Computed values

formula, space group, functional, remark, result
PtCd2, "Fm-3m, #225", PET-OMat-S (machine-learned potential), -, cell volume (12 atoms) 270.2 Å³
Ti2Sn2N, R-3m, DFT (r2SCAN), -, "cell volume (hexagonal axes, 15 atoms) 248.4 Å³"
Ti3SnC2 MAX phase, -, r2SCAN+rVV10, -, cell volume 158.3 Å³; number of formula units Z 2
NaCuSe, "P63/mmc, #194", OFR2, -, cell volume (Z = 2) 116.7 Å³; volume per atom 19.46 Å³
zinc-blende BP, F-43m, PBEsol+D3(BJ), -, cell volume 90.48 Å³; number of atoms in the cell 8
ZrTe, "P-6m2, #187", r2SCAN+rVV10, -, cell volume 48.12 Å³; number of atoms in the cell 2; volume per atom 24.06 Å³
CdZnTe2, P-4m2, DFT (r2SCAN), -, cell volume 127.1 Å³; number of formula units Z 1
RhRuS4, "P21/c, #14", DFT (r2SCAN), -, cell volume 183.0 Å³; number of formula units Z 2
In3AlS6, R3, DFT (r2SCAN), -, "cell volume (hexagonal axes, 30 atoms) 627.9 Å³"
Cu3BeO4, "P42/mmc, #131", hybrid DFT (HSE06), -, cell volume 156.0 Å³; number of formula units Z 2
ordered Sn0.5Si0.5C, "P-4m2, #115", PET-OMat-S (machine-learned potential), -, cell volume 52.70 Å³; number of atoms in the cell 4
Zr4Nb2C3As3, "C2/c, #15", DFT (r2SCAN), -, cell volume 752.6 Å³; number of formula units Z 4; volume per atom 15.68 Å³
Cd4Sb2S, I4/mmm, N12, -, cell volume 378.9 Å³; number of atoms in the cell 14
BaPdAgSb2, P4/nmm, PET-MAD-S 1.6 (machine-learned potential), -, cell volume 256.6 Å³; number of atoms in the cell 10; volume per atom 25.66 Å³
Si, "P42/mnm, #136", DFT (r2SCAN), -, cell volume (12 atoms) 276.0 Å³
IrO(NO3)2, "P1, #1", r2SCAN+rVV10, -, cell volume (40 atoms) 568.4 Å³; volume per atom 14.21 Å³
TiCuSb, "Cmcm, #63", r2SCAN+rVV10, -, cell volume (12 atoms) 200.8 Å³
Zr3Te4, "R3m, #160", r2SCAN+rVV10, -, cell volume (hexagonal axes) 566.4 Å³; number of atoms in the cell 21; volume per atom 26.97 Å³
LaTaN2O, Ima2, DFT (r2SCAN), -, cell volume 265.3 Å³; number of formula units Z 4
NiTaReO6, P42nm, DFT (r2SCAN), -, cell volume 197.1 Å³; number of atoms in the cell 18; volume per atom 10.95 Å³
BaAu4As2, "R-3m, #166", MACE-MPA-0 (machine-learned potential), -, "cell volume (hexagonal axes, Z = 3) 476.8 Å³"
LaScTa2S8, "Cm, #8", DFT-PBEsol, -, cell volume 545.7 Å³; number of atoms in the cell 24
Ce2FeO5, "Pnma, #62", DFT (r2SCAN), -, cell volume 459.2 Å³; number of formula units Z 4
BeZnSe2, "Pmn21, #31", DFT (r2SCAN), -, cell volume 158.5 Å³; number of formula units Z 2
KTlO2, "R-3m, #166", PBEsol+D4, -, "cell volume (hexagonal axes, Z = 3) 184.2 Å³; volume per atom 15.35 Å³"
LaPd2Al2, P4/nmm, optPBE-vdW, -, cell volume 201.3 Å³; number of formula units Z 2
luzonite-type In0.25Ga0.75As, -, r2SCAN+rVV10, -, cell volume 190.8 Å³; number of atoms in the cell 8
In2UBr2Cl4, "C2/m, #12", r2SCAN+U, -, cell volume 628.4 Å³; number of formula units Z 2
Mg2Hf2Te4IBr3, "P3m1, #156", r2SCAN+rVV10, -, cell volume 358.1 Å³; number of formula units Z 1
Na2NbF6, "P42/mnm, #136", DFT-PBE, -, cell volume 274.0 Å³; number of atoms in the cell 18
Nb3WCo2Ge3, Amm2, DFT (r2SCAN), doubtful, cell volume 266.1 Å³; number of atoms in the cell 18; volume per atom 14.78 Å³
HfSn2SeS3, Pnma, r2SCAN+rVV10, -, cell volume 684.3 Å³; number of atoms in the cell 28